Calculated properties

Formula; Space group; Functional; Result
ordered NaIn0.5Ga0.5Te2; I-42m; HSEsol; "conventional cell volume 465.0 Å³; number of atoms in the cell 16"
lonsdaleite (C); P63/mmc; GGA-PBE; "cell volume V 22.84 Å³; number of atoms in the cell 4"
Ba1 Pt2 Sn6 Sr1; Amm2; GGA-PBEsol; "volume of the unit cell 522.3 Å³; number of formula units Z 2"
F6 Pt1 Ru1; P312; MACE-MPA-0 (machine-learned potential); unit cell volume (8 atoms) 107.1 Å³
Ag3 Ba1 Mg2; P6/mmm; HSE; "volume of the conventional unit cell (6 atoms) 148.1 Å³; volume per atom 24.69 Å³"
La1 O1 Sn1; P4/nmm; GGA-PBEsol; unit cell volume (6 atoms) 135.9 Å³
Ba3Ag2Au3; Cmcm; r2SCAN+rVV10; "cell volume 913.0 Å³; number of formula units Z 4"
KCuMnS2; I-4m2; MACE-MPA-0 (machine-learned potential); unit-cell volume (10 atoms) 216.9 Å³